| Crystal | Space group | Theory | Result |
|---|---|---|---|
| YSc2Al2N5 | R3m | PBEsol | volume of the conventional unit cell (hexagonal axes, 30 atoms) 319.5 Å³; volume per atom 10.65 Å³ |
| rhombohedral TiMoC2 | R-3m, no. 166 | r2SCAN | volume of the conventional unit cell (hexagonal axes, Z = 3) 122.5 Å³ |
| orthorhombic Ti3Co | Imm2, no. 44 | PBEsol | volume of the conventional unit cell 118.7 Å³; number of atoms in the cell 8; volume per atom 14.84 Å³ |
| tetragonal ordered SrPd2Sn0.5Ge1.5 | P-4m2, no. 115 | r2SCAN | volume of the conventional unit cell (10 atoms) 206.0 Å³ |
| trigonal Sm18Si4As17 | P-3m1, no. 164 | r2SCAN | volume of the conventional unit cell (39 atoms) 992.5 Å³ |
| tetragonal Na3Mg4Y | P4/mmm, no. 123 | PBEsol | volume of the conventional unit cell 221.5 Å³; number of atoms in the cell 8 |
| tetragonal GdSF (gadolinium fluorosulfide) | P4/nmm, no. 129 | r²SCAN+rVV10 | volume of the conventional unit cell 99.72 Å³; number of formula units Z 2; volume per atom 16.62 Å³ |
| monoclinic Cd5ZnSSe5 | Cm, no. 8 | PBE | volume of the conventional unit cell (24 atoms) 674.0 Å³ |
| GaFe3O6 | R3 | PBEsol | volume of the conventional unit cell (hexagonal axes) 274.9 Å³; number of formula units Z 3 |
| tetragonal MnN (manganese mononitride) | P4/mmm, no. 123 | r2SCAN | volume of the conventional unit cell 225.7 Å³; number of atoms in the cell 22 |
| orthorhombic NaMnF3 (sodium manganese trifluoride) | Pna2_1, no. 33 | r²SCAN+U | volume of the conventional unit cell (20 atoms) 252.8 Å³ |
| tetragonal Si2GeSn | P-4m2, no. 115 | GFN1-xTB (tight binding) | volume of the conventional unit cell 99.78 Å³; number of formula units Z 1; volume per atom 24.95 Å³ |
| orthorhombic MgHgZnTe3 | Imm2, no. 44 | HSE06 | volume of the conventional unit cell 391.6 Å³; number of atoms in the cell 12 |
| Cs2AgAuTe2 | Amm2 | MACE-MPA-0 (machine-learned potential) | volume of the conventional unit cell (Z = 2) 462.7 Å³; volume per atom 38.56 Å³ |
| tetragonal Li2TlGaSe4 | I-4, no. 82 | PET-OMAD-S+D3(BJ) (machine-learned potential) | volume of the conventional unit cell (Z = 2) 379.2 Å³; volume per atom 23.70 Å³ |
| monoclinic PdTe3Se2 | P2/m, no. 10 | r2SCAN | volume of the conventional unit cell (Z = 1) 164.8 Å³; volume per atom 27.47 Å³ |